Crystal & Symmetry & System & Method & Remark & Magnetic moment [μB per atom] \\
\hline
hexagonal MgTi$_{5}$Ga$_{3}$ & #193 & - & r2SCAN & the magnetic order is undecided & 0.00 \\
tetragonal Y$_{3}$Ag & #123 & - & r2SCAN & - & 0.57 \\
Ti7V6N12 & R-3 & - & r2SCAN & - & 0.00 \\
BaCrF6 & Fm-3m & spins 120° spiral & LDA & - & 0.00 \\
rhombohedral ZnCrTi(PO$_{4}$)$_{3}$ & #161 & - & r²SCAN+U & the magnetic order is undecided & 0.17 \\
CdBe3Se4 & Pmn21 & - & r²SCAN+rVV10 & - & 0.00 \\
hexagonal Ba$_{3}$MnTi$_{2}$O$_{9}$ & #186 & - & r²SCAN+U & - & 0.00 \\
Y4Co3Cu & Pmm2 & - & r2SCAN & - & 0.00 \\
monoclinic Rb$_{2}$AgCu$_{2}$Cl$_{6}$ & #12 & - & r²SCAN+U+rVV10 & - & 0.00 \\
triclinic FeS$_{2}$O$_{6}$ & #2 & - & r²SCAN+U & - & 0.00 \\
orthorhombic CdGeN$_{2}$ & #26 & - & r2SCAN & - & 0.00 \\
triclinic Zn$_{2}$FeV$_{3}$O$_{11}$ & #2 & - & r²SCAN+U & - & 0.00 \\